Calculated properties

According to BEEF-vdW, O substituting for N (site 4 of 4) in In5GaN6 in R3 (1 in 12) has an energy of substitution of -2.5 eV.
According to HSE06, a Cu substitutional on Si (Cu<sub>Si</sub>) in Si<sub>36.36</sub>O<sub>45.45</sub>N<sub>18.18</sub> glass (remark: this method failed its lab check in oxides; a learned potential made the glass; HSE06 spreads holes too much in silica) has a σ of ε(-1/-2) − E<sub>VBM</sub> over sites of 0.56 eV.